Computed values

ScWN3 (P21/m, no. 11), point defect V_Sc | HSE06 hybrid DFT | transition level ε(+3/+2) measured from the VBM: 1.35 eV | transition level ε(+3/+2) measured down from the CBM: 1.24 eV
Zr3SiO8 (I-42m, no. 121), point defect Nb_Zr, site 4d at 0 0.5 0.25 | HSE06 hybrid DFT | transition level ε(+1/0) measured from the VBM: 3.72 eV | transition level ε(+1/0) measured down from the CBM: 1.94 eV | transition level ε(0/−1) measured from the VBM: 4.37 eV | transition level ε(0/−1) measured down from the CBM: 1.28 eV
Ga7AlP8 (F-43m), Mg on Al's site | r2SCAN with HSE06 band edges | transition level ε(0/−1) measured from the VBM: 0.07 eV | transition level ε(0/−1) measured down from the CBM: 2.20 eV
AgMoO2(PO4) (P21/c), interstitial Ag | DD-RSH-CAM (remark: further charges may be stable) | transition level ε(+2/+1) measured from the VBM: 0.47 eV | transition level ε(+2/+1) measured down from the CBM: 4.36 eV | transition level ε(+1/0) measured from the VBM: 3.45 eV | transition level ε(+1/0) measured down from the CBM: 1.37 eV